Simulation summary

Li2AlO(BO3) (P21/c), at 600 K | r2SCAN | lattice thermal conductivity: 3.9 W/(m K) | isotopically pure lattice thermal conductivity: 3.9 W/(m K) | lattice thermal conductivity in 100 nm grains: 3.2 W/(m K) | lattice thermal diffusivity: 1.1 mm²/s | isochoric heat capacity: 3.49 MJ/(m³ K) | heat capacity weighted anharmonic linewidth percent of frequency: 4.8
Ta10Ga6N (P-31m) | r2SCAN | colour CIELAB (L*): 79 | colour CIELAB (a*): -2 | colour CIELAB (b*): 3 | colour CIELAB (C*): 4
Zn(HSO4)2 (P2_1/c) | r2SCAN | bulk modulus: 40 GPa
Hf2Pt3Cu (P4mm) | r2SCAN | field gradient Vzz (Cu): -2.33 ×10²¹ V/m² | field gradient's asymmetry (Cu): 0.00 | quadrupole coupling size (Cu): 12.4 MHz | highest NQR line (Cu): 6.20 MHz
PdAuZn2 (P4/mmm) | r2SCAN | states at the Fermi level per eV per atom of its element (Pd 4d): 0.24 | states at the Fermi level per eV per atom of its element (Au 5d): 0.087 | states at the Fermi level per eV per atom of its element (Zn 3d): 0.006
C17H16Br2N2 (P2_1) | r2SCAN+rVV10 | energy above hull: 253 meV/atom | cohesive energy: 4.90 eV/atom | density: 1.84 g/cm³
RbHfF5 (Cmce) | r2SCAN with HSE06 band edges (remark: only lower bounds) | n type limit below conduction band: 1.34 eV
BaDy2PdO5 (P4/mbm), holes | r2SCAN+SOC | highest power factor over relaxation time (300 K): 29 ×10¹⁰ W/(m K² s) | highest power factor over relaxation time (600 K): 42 ×10¹⁰ W/(m K² s) | highest power factor over relaxation time (900 K): 45 ×10¹⁰ W/(m K² s)